First-principles data

tetragonal palladium oxide in No. 131 by PET-OMAD-S (machine-learned potential) → unit-cell volume (Z = 2) 49.24 Å³
Cu3In2Sb in No. 123 by r2SCAN → unit-cell volume 106.7 Å³, number of formula units Z 1
YPdRhGe2 in No. 119 by LDA → unit-cell volume 168.8 Å³, number of formula units Z 2
MgIrO4 in No. 14 by r2SCAN → unit-cell volume 129.8 Å³, number of formula units Z 2